Task: estimate the r2SCAN meta-GGA result for Ba1 Mg1 O6 Sr1 W1 [F-43m] (temp. 300 K).
Answer: median speed (heat carriers) 2.6 km/s

Task: estimate the r2SCAN meta-GGA result for C2 K2 Pt1 [P-3m1] (temp. 300 K).
Answer: median speed (heat carriers along the worst direction) 1.3 km/s and median lifetime (heat carriers along the worst direction) 16 ps

Q: What does r2SCAN+U give for Cl2 Cr1 [Pnnm] (temp. 300 K)?
A: The median speed (heat carriers along the worst direction) is 1.3 km/s and the median lifetime (heat carriers along the worst direction) is 5.6 ps.

Task: estimate the r2SCAN+rVV10 result for Cs2 O2 Se2 U1 [C2/m] (temp. 600 K).
Answer: median speed (heat carriers along the worst direction) 1.0 km/s and median lifetime (heat carriers along the worst direction) 6.3 ps

Task: estimate the r2SCAN meta-GGA result for LaAsP4 [P21/m] (at 300 K).
Answer: median speed (heat carriers along the worst direction) 1.5 km/s and median lifetime (heat carriers along the worst direction) 18 ps

Q: What does r2SCAN meta-GGA give for post-perovskite NaZnF3 (temp. 300 K)?
A: The median speed (heat carriers along the best direction) is 2.2 km/s and the median lifetime (heat carriers along the best direction) is 1.6 ps.

Q: What does r2SCAN+rVV10 give for Sb2Te2S [R-3m] (at 300 K)?
A: The median speed (heat carriers along the worst direction) is 1.1 km/s and the median lifetime (heat carriers along the worst direction) is 50 ps.

Q: What does r2SCAN+rVV10 give for S6 Ti1 Zr2 [C2/m] (temp. 300 K)?
A: The median speed (heat carriers along the worst direction) is 2.0 km/s and the median lifetime (heat carriers along the worst direction) is 40 ps.